Computed values

| compound | space group | system | functional | result |
|---|---|---|---|---|
| hexagonal BaRh₂Sn intermetallic | P6₃/mmc, no. 194 | - | r2SCAN | Sn 5p PDOS per atom integrated over occupied states 2.9; occupied Sn 5p band center relative to the Fermi level -2.88 eV |
| rhombohedral B₆O₁₂W | R-3, no. 148 | - | PBEsol | bulk modulus 38 GPa |
| monoclinic As₃MoPRe | Cm, no. 8 | - | PET-OMat-S (machine-learned potential) | volume 16.4 A^3/atom |
| cubic iron monosilicide | Pm-3m, no. 221 | - | HSE06 | D(E) averaged from about 0.2 eV below to about 0.2 eV above EF 0.040 states/eV per atom |
| monoclinic BCuOSe | Cc, no. 9 | - | PBEsol | lowest zone-center optical phonon frequency (negative if imaginary) 36.59 cm-1 |
| monoclinic NaBiO₂ (sodium bismuth oxide) | C2/c, no. 15 | temperature: 300, grain: 20, mass of: Na, mass: 3.0 | Boltzmann equation in r2SCAN, with Na's mass set to 3 | average frequency-normalised phonon broadening at 300 K from Boltzmann transport in r2SCAN with a modified mass for one element 9.55 % |
| hexagonal titanium digermanide | P6₂22, no. 180 | - | r2SCAN | elastic compliance sum S11 + S12 at 0 K 3.49 1/TPa; s13(0 K) -0.49 1/TPa; s33(0 K) 3.23 1/TPa |
| cubic La₃ScS₄ (lanthanum scandium sulfide) | Pm-3m, no. 221 | - | HSE06 | longitudinal wave speed cL in a polycrystal 5.291 km s⁻¹; S-wave velocity of the polycrystalline material 2.852 km s⁻¹; elastic Debye temperature θD 330.2 K |